First-principles data

compound	space group	case	method	result
La$_{2}$Cu$_{2}$O$_{5}$	Cc, #9	-	r2SCAN+U	formation energy -2.4 eV/atom
Sr$_{4}$MnRuO$_{8}$	Cmmm, #65	-	HSE06	sizes of the largest moments within atomic spheres (Mn) 3.33 μB; sizes of the largest moments within atomic spheres (Ru) 1.55 μB
CaTaRu$_{2}$	P4/mmm, #123	-	r2SCAN	mean Bader charge (Ca) 1.21 e; mean Bader charge (Ta) 1.33 e; mean Bader charge (Ru) -1.27 e
BaSn$_{3}$O$_{4}$	P-62c, #190	T = 300 K	r2SCAN	lattice thermal conductivity 3.6 W/(m K); isotopically pure lattice thermal conductivity 3.6 W/(m K); lattice thermal conductivity in 100 nm grains 2.3 W/(m K); lattice thermal diffusivity 2.0 mm²/s; isochoric heat capacity 1.82 MJ/(m³ K); heat capacity weighted anharmonic linewidth percent of frequency 2.7